Simulation summary

formula & space group & method & net moment [μB per atom] \\
\hline
Mg2MnP2O8 & P21/c & r²SCAN+U & 0.00 \\
AmFrPo2 & R-3m & r²SCAN+rVV10 & 0.00 \\
Y4Te2SeS4 & C2/m & r²SCAN+rVV10 & 0.00 \\
SnCu2Lu2 & P4/mbm & r²SCAN & 0.00 \\